Computed values

Task: estimate the r2SCAN+U result for Li$_2$CoSn$_3$O$_8$ (space group R$\bar{3}$m, rhombohedral).
Answer: cell volume (hexagonal axes, Z = 3) 503.6 Å³ and volume per atom 11.99 Å³

Task: estimate the HSE06 result for Ti$_3$C$_2$Si MAX phase.
Answer: unit cell volume (12 atoms) 141.8 Å³

Q: What does PBEsol give for Sr$_4$SO$_3$ (space group P$\bar{4}$3m, cubic)?
A: The conventional cell volume (Z = 1) is 194.3 Å³ and the volume per atom is 24.29 Å³.

Task: estimate the PBEsol result for KCuWCl$_6$ (space group F$\bar{4}$3m, cubic).
Answer: unit cell volume 846.9 Å³ and number of atoms in the cell 36